We ran r2SCAN+U on AlWO4 [#12] and found that its cell volume (24 atoms) is 237.8 Å³.